Ca3Ag4Al7 [C2/m] was studied in DFT (r2SCAN), where its number of 4d electrons per silver atom in filled states equals 9.8, its centroid of the occupied Ag 4d PDOS (E_F = 0) equals -5.78 eV, its number of 3p electrons per aluminum atom in filled states equals 2.6 and its centroid of the occupied Al 3p PDOS (E_F = 0) equals -2.97 eV.
Within DFT (r2SCAN), KPO3 [P21/c] is found to have a shortest P–O bond length of 1.48 Å and a shortest K–O bond length of 2.60 Å.
Within hybrid DFT (HSE06), a nearest-neighbor Sr_Hf–Sr_Hf pair in monoclinic HfO2 [P21/c] is found to have a total spin moment for q = -4 of 0 μ_B.
Within DFT (r2SCAN), Ba2In5Ga3 [P-4m2] is found to have a 400–700 nm absorption cross section per volume of a sphere in water in the small-particle limit of 12 μm²/μm³ and a 700–1350 nm absorption cross section per volume of a sphere in water in the small-particle limit of 4.7 μm²/μm³.
Within DFT (r2SCAN), Mg2Pd4In3 [P-3m1] is found to have a 400–700 nm absorption cross section per volume of a sphere in water in the small-particle limit of 27 μm²/μm³ and a 700–1350 nm absorption cross section per volume of a sphere in water in the small-particle limit of 3.8 μm²/μm³.
Within DFT (r2SCAN), Ge9Si [R3m] is found to have a calculated energy band gap of 0.53 eV.
K2BiInO4 [P2/m] was studied in hybrid DFT (HSE06), where its calculated energy band gap equals 2.68 eV.
Within DFT (r2SCAN), Ru5Rh [Amm2] is found to have a resistivity–mean free path product along the worst axis of 9.73 ×10⁻¹⁶ Ω m².
Within DFT (r2SCAN), Ni3Sn [Pmmn] is found to have a modulus of rigidity of 66.6 GPa, an elastic modulus of 179 GPa, a transverse contraction ratio of 0.34, a mass density of 9.76 g/cm³, a bulk modulus of 188 GPa and an elastic anisotropy index Aᵁ of 0.27.
HfNb7Al2C6 [P3m1] was studied in DFT-PBEsol, where its electronic DOS in a window of about ±0.4 eV centered on the Fermi energy equals 0.243 states/eV per atom, its Hill shear modulus equals 157.8 GPa, its VRH-averaged elastic modulus E equals 383.3 GPa, its elastic stiffness c11 equals 445.0 GPa, its elastic stiffness c12 equals 123.1 GPa and its elastic stiffness c13 equals 129.7 GPa.
rock-salt SrO (under uniaxial strain of -2.4% in the [111] direction, other dimensions fixed) was studied in DFT-PBEsol, where its calculated minimum vertical band gap equals 3.176 eV. When unstrained SrO (NaCl structure, Fm-3m) is measured, the smallest direct gap is 5.79 eV (2 K, at X).
EuHBr [P4/nmm] was studied in DFT (r2SCAN), where its B/G equals 1.59, its longitudinal acoustic velocity equals 3.34 km s⁻¹, its speed of sound (transverse waves) equals 1.95 km s⁻¹, its mean sound speed equals 2.17 km s⁻¹, its Debye temperature θ_D equals 235 K and its amorphous limit of the lattice thermal conductivity equals 0.53 W/m-K.